First-principles data

Calculations on Al2Si2S5O in Cm with SevenNet-l3i5 (machine-learned potential) yield a cell volume V of 357.3 Å³ and a number of atoms in the cell of 20. Calculations on TaBiV2O10 in No. 75 with DFT-PBEsol yield a cell volume V of 186.1 Å³ and a number of formula units Z of 1. Calculations on Ca12HfTi11(BO3)24 in No. 2 with DFT-r2SCAN yield a cell volume V (Z = 1) of 1260 Å³ and a volume per atom of 10.50 Å³. Calculations on TaNbCo4Mo2 in No. 115 with DFT-r2SCAN yield a cell volume V of 106.7 Å³, a number of atoms in the cell of 8 and a volume per atom of 13.34 Å³. Calculations on Pd8BiP3 in No. 8 with DFT-PBEsol yield a cell volume V (Z = 2) of 374.8 Å³. Calculations on GeHfO4 in No. 186 with PET-MAD-S 1.6 (machine-learned potential) yield a cell volume V of 301.1 Å³ and a number of formula units Z of 2. Calculations on Ga3PAsSb in No. 44 with revPBE yield a cell volume V (12 atoms) of 304.9 Å³. With DFT-PBEsol, we obtain for cubic perovskite CsPbI3 a cell volume V of 245.8 Å³ and a number of atoms in the cell of 5.